Computed values

We ran r²SCAN on tetragonal PaNa4O5 (I4/m, #87) and found that its total spin magnetization with SOC is 0.95 μB per formula unit.

We ran r²SCAN on Sc5Pt3 (P4/ncc) and found that its total spin magnetization with SOC is 0.00 μB per formula unit.

We ran r²SCAN on monoclinic SnGa2Ba8 (C2/m, #12) and found that its total spin magnetization with SOC is 1.91 μB per formula unit.

When Np3O8F2 (P-1) is calculated with r²SCAN+rVV10, the total spin magnetization with SOC is 0.95 μB per formula unit.

We ran r²SCAN on orthorhombic SnIn3Ba4 (Pmm2, #25) and found that its total spin magnetization with SOC is 0.77 μB per formula unit.

We ran r²SCAN on orthorhombic PtMgO2 (Cmmm, #65) and found that its total spin magnetization with SOC is 0.00 μB per formula unit.

We ran r²SCAN on tetragonal SnRh4La2Sb3 (P-4m2, #115) and found that its total spin magnetization with SOC is 0.82 μB per formula unit.

When tetragonal AuIr2La5 (I4/mcm, #140) is calculated with r²SCAN, the total spin magnetization with SOC is 0.56 μB per formula unit.

We ran r²SCAN on orthorhombic Np3Se5 (Pnma, #62) and found that its total spin magnetization with SOC is 10.63 μB per formula unit.

We ran r²SCAN on hexagonal Ir2TiBa3O9 (P63/mmc, #194) and found that its total spin magnetization with SOC is 1.16 μB per formula unit.

When tetragonal Sc5SiTe4 (I4/m, #87) is calculated with r²SCAN, the total spin magnetization with SOC is 0.87 μB per formula unit.